Calculated properties

Pb2SnSe2Te in Immm by PET-OMat-S (machine-learned potential) -> unit cell volume 371.7 Å³, number of formula units Z 2
SiGe5Sb8 in Pm by PET-OMat-S (machine-learned potential) -> unit cell volume 444.8 Å³, number of formula units Z 1
Na3LiSr2O4 in Cm by PBEsol -> unit cell volume 289.4 Å³, number of atoms in the cell 20, volume per atom 14.47 Å³
TlFeUSe3 in Cmcm by r2SCAN+rVV10 -> unit cell volume (24 atoms) 628.1 Å³
Ta3NbCr4B8 in Cm by PBEsol -> unit cell volume 311.6 Å³, number of atoms in the cell 32
Y3CoZn2Al3 in P-62m by SevenNet-l3i5 (machine-learned potential) -> unit cell volume 178.3 Å³, number of atoms in the cell 9
AuSn2 in C2/m by mBEEF (remark: doubtful: it relaxed to a cell whose proportions differ from the given one's by over 8%) -> unit cell volume (Z = 4) 280.5 Å³
NbWO5(ClO2) in P-1 by r2SCAN+rVV10 -> unit cell volume (20 atoms) 276.6 Å³, volume per atom 13.83 Å³
AuCu7O4 in C2/m by PBE -> unit cell volume 337.2 Å³, number of atoms in the cell 24, volume per atom 14.05 Å³
PbSiGe2 in C2/m by PBEsol -> unit cell volume 415.1 Å³, number of atoms in the cell 16
LuAuPd4 in F-43m by PBEsol -> unit cell volume (24 atoms) 399.3 Å³
ZrCuAl in Imma by HSE06 -> unit cell volume (Z = 4) 196.9 Å³
NiCu2 in I4/mmm by BEEF-vdW -> unit cell volume 70.69 Å³, number of atoms in the cell 6
YMg9Cu2 in I4_1/amd by r2SCAN -> unit cell volume (48 atoms) 1008 Å³
Nb3Mo3PtAl in R3 by r2SCAN -> unit cell volume (hexagonal axes) 390.8 Å³, number of atoms in the cell 24
Ba(NH3)2(BH4)2 in Pnc2 by r2SCAN+rVV10 -> unit cell volume (38 atoms) 362.5 Å³
BaAlRhO4 in Pc by r2SCAN -> unit cell volume 404.0 Å³, number of atoms in the cell 28
Pt3Cd2 in C2/m by r2SCAN -> unit cell volume (10 atoms) 166.5 Å³, volume per atom 16.65 Å³
Sn2Ge5Si5 in P1 by GFN1-xTB (tight binding) -> unit cell volume 292.1 Å³, number of formula units Z 1
ScSbGe2Te2 in P4mm by PET-MAD-S 1.6 (machine-learned potential) -> unit cell volume (Z = 1) 144.4 Å³, volume per atom 24.06 Å³
La2CuSi in R3m by r2SCAN -> unit cell volume (hexagonal axes, Z = 3) 285.3 Å³
Mn6NiBi2 in P-62m by PET-OMat-S (machine-learned potential) (remark: doubtful: it relaxed to a cell whose proportions differ from the given one's by over 8%) -> unit cell volume (Z = 1) 163.4 Å³, volume per atom 18.15 Å³
Li2LaPd2 in Fmmm by PBEsol -> unit cell volume 379.9 Å³, number of atoms in the cell 20
C7Si5 in Pm by MS-PBEl -> unit cell volume (Z = 1) 112.6 Å³